Calculated properties

La2Lu3Pd2Ag2 (I4/mmm), element: La; r2SCAN, harmonic; RMS displacement of La along one axis at 298 K (r2SCAN): 0.151 angstrom